crystal & space group & functional & remark & result & experimental value \\
\hline
amorphous Si0.54B0.46O1.517N0.169 & - & r²SCAN+rVV10 & a learned potential made the glass & vibrational entropy at 300 K 1.62 k_B per atom; zero-point energy 116 meV/atom & - \\
La3Pd2Sn4 & C2/m & r²SCAN & - & energy above hull 19 meV/atom; cohesive energy 4.57 eV/atom; states at Fermi level 0.52 per eV per atom; unenhanced Sommerfeld coefficient 10.98 mJ/(mol K²); density 7.43 g/cm³; formation energy with spin-orbit coupling -0.900 eV/atom & - \\
LaYB12 & Fm-3m, no. 225 & r²SCAN & - & energy above hull 10 meV/atom; cohesive energy 6.42 eV/atom; states at Fermi level 0.12 per eV per atom; unenhanced Sommerfeld coefficient 3.9 mJ/(mol K²); density 4.24 g/cm³ & - \\
Y3Pd2Si3 & Cmcm, no. 63 & r²SCAN & - & isochoric heat capacity (50 K) 54.4 J/(mol K); isochoric heat capacity (100 K) 120.8 J/(mol K); isochoric heat capacity (200 K) 171.2 J/(mol K); isochoric heat capacity (298 K) 185.6 J/(mol K); isochoric heat capacity (600 K) 196.0 J/(mol K); isochoric heat capacity (1000 K) 198.4 J/(mol K) & - \\
Hf3BSe3 & P21/m, no. 11 & r²SCAN & - & energy above hull 3 meV/atom; cohesive energy 6.04 eV/atom; states at Fermi level 0.21 per eV per atom; unenhanced Sommerfeld coefficient 3.50 mJ/(mol K²); density 9.23 g/cm³; formation energy with spin-orbit coupling -1.339 eV/atom & - \\
Pt2NiGa & P4/mmm, no. 123 & PBEsol+DMFT & - & electronic heat capacity coefficient γ 18.056 mJ/(mol K²) & - \\
cotunnite-type calcium difluoride (CaF2) & - & r²SCAN, harmonic, at constant volume & - & harmonic heat capacity at 298 K by r2SCAN 65.1 J/(mol K) & CaF2 (Fm-3m): heat capacity = 69.3 J/(mol K) (313 K) \\
NiPtGa & Pnma, no. 62 & r²SCAN & - & energy above hull 18 meV/atom; cohesive energy 4.87 eV/atom; states at Fermi level 0.48 per eV per atom; unenhanced Sommerfeld coefficient 3.42 mJ/(mol K²); density 13.54 g/cm³; formation energy with spin-orbit coupling -0.461 eV/atom & - \\